{"compound": "UO₂(OH)", "space_group": "Pna2₁", "method": "r2SCAN+rVV10", "density [g/cm³]": 7.18, "energy above competing phases [meV/atom]": 47, "cohesive energy [eV/atom]": 6.11}
{"compound": "CaMg₂Sb₂", "space_group": "P-3m1", "system": "at 3 GPa", "method": "PBEsol+D3", "hole mass (harmonic mean over directions) [m_e]": 0.213}
{"compound": "K₂SnGeH₆", "space_group": "Pm", "system": "gap: G0W0, wavelength: 1550, thickness: 500", "method": "an independent-particle absorption spectrum (r2SCAN+rVV10, shifted to G0W0's gap)", "Abbe number": 15.4}
{"compound": "HfNiRh6", "space_group": "P4/mmm", "method": "DFT (r2SCAN)", "formation energy [eV/atom]": -0.3}
{"compound": "B2 CoAl", "space_group": "Pm-3m", "system": "at 9 GPa", "method": "DFT-PBEsol", "lattice constant a [Å]": 2.783, "density [g/cm³]": 6.622, "mean distance to the nearest neighbour [Å]": 2.410, "shortest distance from Al to its first shell of neighbours [Å]": 2.410, "longest distance from Al to its first shell of neighbours [Å]": 2.410, "change in volume [%]": -4.106, "lab value": "CoAl (β, cP2, Pm-3m) at ambient pressure: a = 2.87 Å; CoAl (B2, Pm-3m) at ambient pressure: density = 6.14 g/cm³ (from lattice parameters)"}
{"compound": "RbTaO₃", "space_group": "P4mm", "method": "DFT (r2SCAN)", "shear modulus [GPa]": 35, "Young's modulus [GPa]": 89}
{"compound": "Mn3Al2Si4", "space_group": "C222", "system": "no spin", "method": "DFT (r2SCAN)", "density [g/cm³]": 5.21, "cohesive energy [eV/atom]": 4.12, "states at Fermi level [per eV per atom]": 0.92}
{"compound": "alpha-KHF2", "space_group": "I4/mcm", "system": "at 4 GPa", "method": "DFT-PBEsol", "shear modulus (Hill average) [GPa]": 19.33, "Young's modulus (Hill average) [GPa]": 51.33, "elastic constant C11 [GPa]": 77.44, "elastic constant C12 [GPa]": 44.27, "elastic constant C13 [GPa]": 34.95}
{"compound": "WIrGe2", "space_group": "Fm-3m", "method": "DFT-PBE", "lowest optical phonon at the zone centre (negative if imaginary) [cm⁻¹]": 108.1}
{"compound": "Sr4Bi2O", "space_group": "I4/mmm", "method": "hybrid DFT (HSE06)", "calculated least direct gap [eV]": 1.62, "density [g/cm³]": 5.90, "energy above competing phases [meV/atom]": -76}
{"compound": "CuNi₃MnO₅", "space_group": "Cm", "method": "r2SCAN+U", "formation energy [eV/atom]": -1.3}
{"compound": "In₂NAs", "space_group": "P-4m2", "method": "DFT-PBE", "remark": "doubtful", "density of states within about 0.4 eV of the Fermi level [states/eV per atom]": 0.156}